formula & functional & remark & result & experimental value \\
\hline
Si(100) on a tetragonal HfO$_{2}$(001) substrate & r2SCAN+rVV10 with HSE06 band edges & - & valence band offset E$_{v}$(Si) − E$_{v}$(HfO$_{2}$) 4.28 eV; conduction band offset E$_{c}$(Si) − E$_{c}$(HfO$_{2}$) -0.91 eV & the interface of Si with HfO2: valence band offset 3.25 eV (Si's edge is the higher, film, XPS), conduction band offset 2 eV (in size, film, internal photoemission) \\
F-43m AgI(110) on I-42d AgInTe2(110) & r2SCAN+rVV10 & not checked against measurements & valence band offset E$_{v}$(AgI) − E$_{v}$(AgInTe$_{2}$) -0.43 eV; conduction band offset E$_{c}$(AgI) − E$_{c}$(AgInTe$_{2}$) 0.73 eV & - \\
monoclinic HfZrO$_{4}$(001) [ferroelectric hafnia (100)] on a Ca$_{3}$VN$_{3}$(100) substrate & r2SCAN+rVV10 with HSE06 band edges & - & valence band offset E$_{v}$(HfZrO$_{4}$) − E$_{v}$(Ca$_{3}$VN$_{3}$) -4.42 eV; conduction band offset E$_{c}$(HfZrO$_{4}$) − E$_{c}$(Ca$_{3}$VN$_{3}$) -0.61 eV & - \\
AlAs(110) on an AlGaAs$_{2}$(112) [zincblende (110)] substrate, coincidence cell 4 & r2SCAN+rVV10 with HSE06 band edges & this method missed its lab check & valence band offset E$_{v}$(AlAs) − E$_{v}$(AlGaAs$_{2}$) -0.30 eV; conduction band offset E$_{c}$(AlAs) − E$_{c}$(AlGaAs$_{2}$) -0.07 eV & - \\
AlInAs$_{2}$(112) [zincblende (110)] on an InGaAs$_{2}$(112) [zincblende (110)] substrate, coincidence cell 2 & r2SCAN+rVV10 with dielectric-dependent hybrid r2SCAN band edges & not checked against measurements & valence band offset E$_{v}$(AlInAs$_{2}$) − E$_{v}$(InGaAs$_{2}$) -0.32 eV; conduction band offset E$_{c}$(AlInAs$_{2}$) − E$_{c}$(InGaAs$_{2}$) 0.69 eV & - \\
Sb$_{2}$Te$_{3}$(0001) on a hexagonal MoS$_{2}$(0001) substrate & r2SCAN+rVV10 with HSE06 band edges & - & valence band offset E$_{v}$(Sb$_{2}$Te$_{3}$) − E$_{v}$(MoS$_{2}$) 0.852 eV; conduction band offset E$_{c}$(Sb$_{2}$Te$_{3}$) − E$_{c}$(MoS$_{2}$) -0.382 eV & - \\
Mg$_{2}$Ge(111) on a PdSe(100) substrate & r2SCAN+rVV10 with HSE06 band edges & - & valence band offset E$_{v}$(Mg$_{2}$Ge) − E$_{v}$(PdSe) 0.475 eV; conduction band offset E$_{c}$(Mg$_{2}$Ge) − E$_{c}$(PdSe) -0.0125 eV & - \\
AlF$_{3}$(01$\bar{1}$2) on a GaF$_{3}$(01$\bar{1}$2) substrate & r2SCAN+rVV10 with HSE06 band edges & - & valence band offset E$_{v}$(AlF$_{3}$) − E$_{v}$(GaF$_{3}$) 0.22 eV; conduction band offset E$_{c}$(AlF$_{3}$) − E$_{c}$(GaF$_{3}$) 3.20 eV & - \\
MgWO$_{4}$(010) on a GeSe(100) substrate & r2SCAN+rVV10 with HSE06 band edges & - & valence band offset E$_{v}$(MgWO$_{4}$) − E$_{v}$(GeSe) -2.88 eV; conduction band offset E$_{c}$(MgWO$_{4}$) − E$_{c}$(GeSe) 0.600 eV & - \\
BaS$_{3}$(001) on a SiO$_{2}$(001) [P4$_{1}$2$_{1}$2] substrate & r2SCAN+rVV10 with HSE06 band edges & - & valence band offset E$_{v}$(BaS$_{3}$) − E$_{v}$(SiO$_{2}$) 3.93 eV; conduction band offset E$_{c}$(BaS$_{3}$) − E$_{c}$(SiO$_{2}$) -1.18 eV & - \\
HfS$_{3}$(001) on an AlNbO$_{4}$(001) substrate & r2SCAN+rVV10 with HSE06 band edges & - & valence band offset E$_{v}$(HfS$_{3}$) − E$_{v}$(AlNbO$_{4}$) 1.64 eV; conduction band offset E$_{c}$(HfS$_{3}$) − E$_{c}$(AlNbO$_{4}$) -1.53 eV & - \\
Pr$_{2}$O$_{2}$S(0001) on a WS$_{2}$(0001) substrate & r2SCAN+rVV10 with HSE06 band edges & 4f levels left out & valence band offset E$_{v}$(Pr$_{2}$O$_{2}$S) − E$_{v}$(WS$_{2}$) -0.150 eV; conduction band offset E$_{c}$(Pr$_{2}$O$_{2}$S) − E$_{c}$(WS$_{2}$) 2.22 eV & - \\
Pbca PdSe2(001) on Fd-3m Ge(110), fit 3 & r2SCAN+rVV10 with HSE06 band edges & - & valence band offset E$_{v}$(PdSe$_{2}$) − E$_{v}$(Ge) -0.258 eV & - \\
Th$_{3}$N$_{4}$(0001) on a CaS(100) substrate & r2SCAN+rVV10 with HSE06 band edges & - & valence band offset E$_{v}$(Th$_{3}$N$_{4}$) − E$_{v}$(CaS) 0.934 eV; conduction band offset E$_{c}$(Th$_{3}$N$_{4}$) − E$_{c}$(CaS) -0.227 eV & - \\
InGaO$_{3}$(0001) on a Nb$_{2}$O$_{5}$(100) substrate & r2SCAN+rVV10 with HSE06 band edges & - & valence band offset E$_{v}$(InGaO$_{3}$) − E$_{v}$(Nb$_{2}$O$_{5}$) -0.33 eV; conduction band offset E$_{c}$(InGaO$_{3}$) − E$_{c}$(Nb$_{2}$O$_{5}$) -1.14 eV & - \\
TbAsO$_{4}$(100) on a CdCN$_{2}$(11$\bar{2}$0) substrate & r2SCAN+rVV10 with HSE06 band edges & 4f levels left out & valence band offset E$_{v}$(TbAsO$_{4}$) − E$_{v}$(CdCN$_{2}$) -2.54 eV; conduction band offset E$_{c}$(TbAsO$_{4}$) − E$_{c}$(CdCN$_{2}$) -0.141 eV & - \\